Calculated properties

Compound & Space group & Theory & Remark & Magnetic moment per formula unit [μB] \\
\hline
AuIrS$_{2}$ & R$\bar{3}$m & DFT-r2SCAN & - & 0.00 \\
SrLaNi2N2 & P-4m2 & DFT (LDA) & - & 0.00 \\
I-Cu2WS4 & I-42m & r2SCAN+rVV10 & - & 0.00 \\
Sc$_{8}$C$_{4}$N & C2/m & DFT-r2SCAN & - & 1.11 \\
AgP$_{2}$ & P2$_{1}$/c & DFT-r2SCAN & - & 0.00 \\
TaCr$_{2}$CN$_{2}$ & Amm2 & DFT-PBEsol & another spin order may be lower & 0.60 \\
Cu$_{3}$Co$_{3}$Se$_{8}$ & R$\bar{3}$m & DFT-r2SCAN & - & 0.00 \\
SrFeOsO$_{6}$ & P312 & DFT-PBEsol & doubtful & 0.00 \\
Y$_{2}$MgZrSb$_{2}$ & P$\bar{4}$m2 & DFT-r2SCAN & - & 0.00 \\
VSnSe$_{4}$ & P2/m & DFT (LDA) & another spin order may be lower & 0.76 \\
CuNiS$_{4}$ & P2$_{1}$/c & r2SCAN+rVV10 & - & 0.00 \\
Ti3PdIn4 & P4/mmm & DFT-r2SCAN & - & 0.00 \\
RuTiTaO$_{6}$ & P4$_{2}$nm & DFT-HSE06 & another spin order may be lower & 1.00 \\
L12 VNi$_{3}$ & - & DFT-HSE06 & other calculations of this phase find no net moment & 1.12 \\
Na$_{2}$InO$_{2}$F & Pmmn & DFT-r2SCAN & - & 0.00 \\
La3NdTe4Cl4 & I4mm & DFT-HSE06 & another spin order may be lower & 3.0 \\
EuCo$_{4}$C$_{4}$ & P4$_{2}$/nmc & PBE+U & - & 0.00 \\
CaCdSe$_{2}$ & P4/nmm & HSEsol & - & 0.00 \\
chalcopyrite ZnSiSb$_{2}$ & - & DFT-r2SCAN & - & 0.00 \\
RbFePdF$_{6}$ & P4/nmm & r2SCAN+U & - & 3.00 \\
UGeSe & I4/mmm & DFT-HSE06 & other calculations of this phase find no net moment & 1.99 \\
Fe3Cu5 & C2/m & DFT-r2SCAN & the magnetic order is undecided & 8.02 \\
BaCuSO$_{6}$ & P312 & WC & doubtful: the smearing may have much effect on the result & 0.00 \\
Pd2GaGe & P21/m & DFT-r2SCAN & - & 0.00 \\